First-principles data

We ran DFT-PBEsol on scandium aluminum telluride (ScAlTe₂) [#164] (4/4 SL) and found that its electronic DOS in a window of about ±0.4 eV centered on the Fermi energy is 0.505 states/eV per atom, its shear modulus (VRH average) is 32.53 GPa, its VRH-averaged elastic modulus E is 81.16 GPa, its νH is 0.247, its speed of sound (longitudinal, polycrystalline) is 4.199 km/s and its isotropic aggregate VS is 2.432 km/s.
When intermetallic Pd₄CuSn [#12] is calculated with DFT-r2SCAN, the 4d-projected electron count per Pd site in the occupied bands is 9.4, the DOS-weighted average of E − EF over occupied Pd 4d states is -2.78 eV, the 3d-projected electron count per Cu site in the occupied bands is 9.8, the DOS-weighted average of E − EF over occupied Cu 3d states is -2.35 eV, the 5s-projected electron count per Sn site in the occupied bands is 1.3 and the DOS-weighted average of E − EF over occupied Sn 5s states is -8.43 eV.
We ran DFT-r2SCAN on intermetallic Mg₆PtAu₁₂ [#148] and found that its nearest-neighbour bond length d(Pt–Au) is 2.76 Å and its nearest-neighbour bond length d(Mg–Au) is 2.77 Å.
When gadolinium on the silver site (GdAg) in silver copper aluminum selenide (AgCuAl₂Se₄) [#121] is calculated with r²SCAN with HSE06 band edges (remark: 4f levels left out), the (0/2+) defect level above the top of the valence band is 1.25 eV and the (0/2+) defect level below the bottom of the conduction band is 0.50 eV.